Calculated properties

According to GGA-PBE, VZn2 (space group Fd-3m) has a mass density of 7.28 g/cm^3, a decomposition energy (negative if stable) of 106 meV/atom, a cohesive energy per atom of 2.48 eV/atom and a density of states at the Fermi level of 0.61 per eV per atom.
According to r²SCAN, Hf<sub>3</sub>Mo<sub>2</sub>ReGe<sub>3</sub> (space group Amm2, no. 38) has a mass density of 12.41 g/cm^3, a decomposition energy (negative if stable) of 67 meV/atom, a cohesive energy per atom of 6.03 eV/atom and a density of states at the Fermi level of 0.82 per eV per atom.
According to GGA-PBE, NbNiB<sub>2</sub> (space group Pnma, no. 62) has a mass density of 7.42 g/cm^3, a decomposition energy (negative if stable) of -44 meV/atom, a cohesive energy per atom of 6.70 eV/atom and a density of states at the Fermi level of 0.26 per eV per atom.
According to r²SCAN+U+rVV10, K<sub>2</sub>LiFeCl<sub>6</sub> (space group I4/mcm, no. 140) has a mass density of 2.52 g/cm^3.
At the r²SCAN+U level, Sr2CoSbO6 (space group I4/mmm) shows a mass density of 6.05 g/cm^3 and a decomposition energy (negative if stable) of 7 meV/atom.
At the r²SCAN level, Mn5RhIr2 (space group Cmmm) shows a mass density of 11.43 g/cm^3, a cohesive energy per atom of 4.89 eV/atom and a density of states at the Fermi level of 0.54 per eV per atom.
According to r²SCAN+rVV10, dolomite-type BaSn(BO<sub>3</sub>)<sub>2</sub> has a mass density of 4.86 g/cm^3, a decomposition energy (negative if stable) of -5 meV/atom and a cohesive energy per atom of 6.20 eV/atom.
At the r²SCAN level, KAgCl<sub>2</sub> (space group R-3m, no. 166) shows a mass density of 3.55 g/cm^3, a decomposition energy (negative if stable) of 26 meV/atom and a cohesive energy per atom of 2.99 eV/atom.
At the r²SCAN+rVV10 level, GaCl (space group Cmcm, no. 63) shows a mass density of 3.69 g/cm^3 and a cohesive energy per atom of 2.96 eV/atom.
At the r²SCAN level, Li<sub>2</sub>BaW<sub>2</sub>O<sub>8</sub> (space group P-3, no. 147) shows a mass density of 4.76 g/cm^3, a decomposition energy (negative if stable) of 44 meV/atom and a cohesive energy per atom of 5.96 eV/atom.
At the r²SCAN+rVV10 level, PbInF<sub>7</sub> (space group P2<sub>1</sub>, no. 4) shows a mass density of 6.15 g/cm^3, a decomposition energy (negative if stable) of 25 meV/atom and a cohesive energy per atom of 3.74 eV/atom.
According to r²SCAN+rVV10, LiAgBa<sub>2</sub>O<sub>4</sub> (space group P4/mmm, no. 123) has a mass density of 5.97 g/cm^3, a decomposition energy (negative if stable) of 32 meV/atom and a cohesive energy per atom of 4.54 eV/atom.
According to r²SCAN+rVV10, EuMnSbF (space group P4/nmm, no. 129) has a mass density of 6.91 g/cm^3, a decomposition energy (negative if stable) of -59 meV/atom and a cohesive energy per atom of 4.41 eV/atom.
At the r²SCAN+rVV10 level, InSb<sub>5</sub> (space group P-3m1, no. 164) shows a mass density of 7.00 g/cm^3, a decomposition energy (negative if stable) of 83 meV/atom, a cohesive energy per atom of 2.75 eV/atom and a density of states at the Fermi level of 0.50 per eV per atom.
At the r²SCAN level, Ni<sub>2</sub>H (space group R3m, no. 160) shows a mass density of 8.10 g/cm^3, a decomposition energy (negative if stable) of 72 meV/atom, a cohesive energy per atom of 3.82 eV/atom and a density of states at the Fermi level of 0.81 per eV per atom.
According to r²SCAN, CsMg2InBr6 (space group P-6m2) has a mass density of 4.08 g/cm^3, a decomposition energy (negative if stable) of 29 meV/atom and a cohesive energy per atom of 3.03 eV/atom.
According to r²SCAN, CdUO4 (space group Cmmm) has a mass density of 8.05 g/cm^3, a decomposition energy (negative if stable) of -61 meV/atom and a cohesive energy per atom of 5.64 eV/atom.
According to r²SCAN+rVV10, YSeI (space group Pmmn, no. 59) has a mass density of 4.65 g/cm^3, a decomposition energy (negative if stable) of -10 meV/atom and a cohesive energy per atom of 4.78 eV/atom.
According to r²SCAN, Ti5O8 (space group F-43m) has a mass density of 4.06 g/cm^3, a decomposition energy (negative if stable) of 122 meV/atom, a cohesive energy per atom of 6.63 eV/atom and a density of states at the Fermi level of 0.46 per eV per atom.
At the r²SCAN level, La<sub>3</sub>Th<sub>5</sub>P<sub>8</sub> (space group R-3m, no. 166) shows a mass density of 7.24 g/cm^3, a decomposition energy (negative if stable) of 2 meV/atom, a cohesive energy per atom of 6.08 eV/atom and a density of states at the Fermi level of 0.44 per eV per atom.
According to r²SCAN+D4, SbS<sub>3</sub>F<sub>5</sub> (space group P1, no. 1) has a mass density of 3.09 g/cm^3.
According to r²SCAN, CuBeS<sub>2</sub> (space group I-42d, no. 122) has a mass density of 3.58 g/cm^3, a cohesive energy per atom of 4.07 eV/atom and a density of states at the Fermi level of 0.627 per eV per atom.
According to r²SCAN+U, Cs3NiO2(O2)2 (space group P-1) has a mass density of 4.06 g/cm^3 and a decomposition energy (negative if stable) of 16 meV/atom.
Experimentally, Sb2O3 (orthorhombic, Pccn) has a density of 5.7 g/cm³ (approximate). Experimentally, Sb2O3 (phase not stated) has a cohesive energy of 4.14 eV per atom (heats of formation). According to GGA-PBE, Sb<sub>2</sub>O<sub>3</sub> (space group Pmn2<sub>1</sub>, no. 31) has a mass density of 4.62 g/cm^3, a decomposition energy (negative if stable) of 5 meV/atom and a cohesive energy per atom of 4.23 eV/atom.